formula & symmetry & case & theory & remark & result \\
\hline
SrLaAg$_{2}$Ga$_{2}$ intermetallic & P$\bar{3}$m1 & under uniaxial strain of +2.4% in the [11$\bar{2}$0] direction & LDA & - & electronic density of states near the Fermi level (within about 0.2 eV) 0.804 states/eV per atom; σ$_{uniaxial}$ (tensile > 0) 1.721 GPa \\
Nb$_{2}$W$_{3}$Ta$_{4}$ intermetallic & P$\bar{3}$m1 & - & LDA & - & electronic density of states near the Fermi level (within about 0.2 eV) 0.944 states/eV per atom \\
ScZrN2 & P4/mmm & -1% uniaxial strain along [110] & HSE06 & - & electronic density of states near the Fermi level (within about 0.2 eV) 0.183 states/eV per atom; mean carrier speed at the Fermi energy 10.53 10⁵ m/s; total energy per atom referenced to zero strain 1.695 meV atom⁻¹; σ$_{uniaxial}$ (tensile > 0) -5.042 GPa \\
Ti$_{3}$Pd$_{5}$ intermetallic & P4/mmm & under uniaxial strain of +2.4% in the [100] direction & optB88-vdW & - & electronic density of states near the Fermi level (within about 0.2 eV) 0.728 states/eV per atom \\
SnMoSe$_{4}$ (tin molybdenum selenide) & Cm & - & SCAN & - & electronic density of states near the Fermi level (within about 0.2 eV) 0.423 states/eV per atom \\
Ti$_{4}$CrN$_{5}$ (titanium chromium nitride) & R$\bar{3}$m & using the Hf$_{4}$CrN$_{5}$ cell parameters & BEEF-vdW & - & electronic density of states near the Fermi level (within about 0.2 eV) 0.522 states/eV per atom; spin polarization near the Fermi level 1.86 %; maximum local spin moment 2.760 Bohr magnetons \\
Ir$_{2}$Ni intermetallic & P$\bar{3}$m1 & under uniaxial strain of -1% in the [11$\bar{2}$0] direction & HISS & - & electronic density of states near the Fermi level (within about 0.2 eV) 0.428 states/eV per atom; spin polarization near the Fermi level 11.77 %; maximum local spin moment 1.372 Bohr magnetons; total energy per atom referenced to zero strain 2.282 meV atom⁻¹; σ$_{uniaxial}$ (tensile > 0) -5.667 GPa \\
Ir3Mg & Cmmm & - & r2SCAN+SOC & - & electronic density of states near the Fermi level (within about 0.2 eV) 0.758 states/eV per atom; mean carrier speed at the Fermi energy 4.497 10⁵ m/s \\
PdPt$_{2}$NiGe$_{2}$ (palladium platinum nickel germanide) & P3m1 & pressurized to 4.5 GPa & PBEsol & - & electronic density of states near the Fermi level (within about 0.2 eV) 0.399 states/eV per atom \\
Ag$_{5}$Li intermetallic & Pmmm & - & AM05 & - & electronic density of states near the Fermi level (within about 0.2 eV) 0.270 states/eV per atom \\
In$_{5}$N$_{4}$P & R3m & under uniaxial strain of -0.75% in the [0001] direction & r²SCAN & - & electronic density of states near the Fermi level (within about 0.2 eV) 0.065 states/eV per atom; total energy per atom referenced to zero strain 0.573 meV atom⁻¹; σ$_{uniaxial}$ (tensile > 0) -1.337 GPa \\
La$_{4}$Pb$_{2}$O (lanthanum lead oxide) & I4/mmm & under uniaxial strain of -1.2% in the [100] direction & vdW-DF-cx & - & electronic density of states near the Fermi level (within about 0.2 eV) 1.193 states/eV per atom \\
CaLaPd2As2 & P-3m1 & -2.25% biaxial strain in the (0001) plane, other dimensions held & WC & - & electronic density of states near the Fermi level (within about 0.2 eV) 0.253 states/eV per atom \\
ZnMgTi$_{2}$La$_{4}$N$_{2}$ & I4/mmm & - & HISS & - & electronic density of states near the Fermi level (within about 0.2 eV) 0.464 states/eV per atom; spin polarization near the Fermi level 16.38 %; maximum local spin moment 0.759 Bohr magnetons \\
Ti$_{3}$Sn intermetallic & Pm$\bar{3}$m & +1.6% biaxial strain parallel to (001) & HSE06 & - & electronic density of states near the Fermi level (within about 0.2 eV) 0.802 states/eV per atom; mean carrier speed at the Fermi energy 2.518 10⁵ m/s; total energy per atom referenced to zero strain 2.634 meV atom⁻¹; direction-averaged in-plane stress σ$_{ip}$ (positive for tension) 1.740 GPa \\
Hf4In2CO & P-3m1 & on the lattice of Ti4In2CO & HSE06 & - & electronic density of states near the Fermi level (within about 0.2 eV) 0.346 states/eV per atom \\
Co$_{2}$Pt intermetallic & - & (110)-cut slab, t$_{film}$ ≈ 7 Å, surface ∥ parent {100}_cubic, outermost Co → Fe & PBEsol & - & electronic density of states near the Fermi level (within about 0.2 eV) 1.173 states/eV per atom; spin polarization near the Fermi level -54.62 %; maximum local spin moment 2.879 Bohr magnetons \\
Ga$_{5}$NAs$_{2}$Sb$_{2}$ & R3m & - & r2SCAN+SOC & - & electronic density of states near the Fermi level (within about 0.2 eV) 0.108 states/eV per atom \\
La$_{6}$As$_{3}$P & Cm & under uniaxial strain of +0.5% in the [100] direction & HSE06 & - & electronic density of states near the Fermi level (within about 0.2 eV) 0.473 states/eV per atom; total energy per atom referenced to zero strain 0.147 meV atom⁻¹; σ$_{uniaxial}$ (tensile > 0) 0.267 GPa \\
Ca$_{3}$Mg$_{3}$In$_{2}$Ga intermetallic & P$\bar{6}$2m & (10$\bar{1}$0)-oriented surface, 20.6 Å thick film & HSE06 & doubtful & electronic density of states near the Fermi level (within about 0.2 eV) 0.458 states/eV per atom \\
CaAu$_{2}$Si$_{2}$ (calcium gold silicide) & - & (100)-cut slab, film thickness ~11 Å & HSE06 & - & electronic density of states near the Fermi level (within about 0.2 eV) 0.322 states/eV per atom \\
AgCu intermetallic & P4/mmm & (110)-oriented surface, 6.1 Å thick film & HSE06 & doubtful & electronic density of states near the Fermi level (within about 0.2 eV) 0.176 states/eV per atom \\
Ta$_{2}$CrTiMn$_{2}$ intermetallic & C2/m & - & PBEsol+SOC & - & electronic density of states near the Fermi level (within about 0.2 eV) 0.982 states/eV per atom; maximum local spin moment 1.017 Bohr magnetons; magnitude of the largest atomic orbital magnetic moment 0.007 Bohr magnetons \\
BaPdZnAl intermetallic & R3m & - & rMS-RPBEl & - & electronic density of states near the Fermi level (within about 0.2 eV) 0.670 states/eV per atom; mean carrier speed at the Fermi energy 5.059 10⁵ m/s \\
Mg$_{4}$LaGa$_{3}$ intermetallic & P4/mmm & - & r²SCAN & - & electronic density of states near the Fermi level (within about 0.2 eV) 0.351 states/eV per atom; G$_{VRH}$ 39.40 GPa; Hill-averaged Young's modulus 95.18 GPa; elastic constant C$_{11}$ 101.7 GPa; elastic constant C$_{12}$ 31.55 GPa; elastic constant C$_{13}$ 29.19 GPa \\
TaSiC$_{2}$ & Pmn2$_{1}$ & - & PBEsol & - & electronic density of states near the Fermi level (within about 0.2 eV) 0.375 states/eV per atom; G$_{VRH}$ 77.33 GPa; Hill-averaged Young's modulus 206.7 GPa; ν (Hill average) 0.337; polycrystalline longitudinal sound velocity 6.245 km/s; speed of sound (shear waves, polycrystal) 3.100 km/s \\
Y$_{2}$Ni$_{3}$ZnGe$_{4}$ (yttrium nickel zinc germanide) & P$\bar{4}$m2 & - & N12 & - & electronic density of states near the Fermi level (within about 0.2 eV) 0.385 states/eV per atom \\
ZrNiGe$_{4}$ (zirconium nickel germanide) & P4/mmm & -2% biaxial strain parallel to (001) & r²SCAN & - & electronic density of states near the Fermi level (within about 0.2 eV) 0.407 states/eV per atom; total energy per atom referenced to zero strain 6.938 meV atom⁻¹; direction-averaged in-plane stress σ$_{ip}$ (positive for tension) -3.130 GPa \\
MgTaF6 & Fm-3m & - & PBEsol & - & electronic density of states near the Fermi level (within about 0.2 eV) 1.650 states/eV per atom; G$_{VRH}$ 32.04 GPa; Hill-averaged Young's modulus 84.81 GPa; elastic constant C$_{11}$ 197.3 GPa; elastic constant C$_{12}$ 21.43 GPa; elastic constant C$_{44}$ 13.70 GPa \\
Mn$_{2}$FeCo intermetallic & Amm2 & -0.5% biaxial strain parallel to (001) & r²SCAN & - & electronic density of states near the Fermi level (within about 0.2 eV) 1.250 states/eV per atom; total energy per atom referenced to zero strain 0.953 meV atom⁻¹; direction-averaged in-plane stress σ$_{ip}$ (positive for tension) -2.952 GPa \\
RbF$_{2}$ (rubidium fluoride) & I4/mmm & - & r²SCAN & - & electronic density of states near the Fermi level (within about 0.2 eV) 1.406 states/eV per atom; mean carrier speed at the Fermi energy 1.182 10⁵ m/s \\
MoCoAl$_{5}$ intermetallic & P4/mmm & - & optB86b-vdW & - & electronic density of states near the Fermi level (within about 0.2 eV) 0.592 states/eV per atom; spin polarization near the Fermi level -6.45 %; maximum local spin moment 0.584 Bohr magnetons \\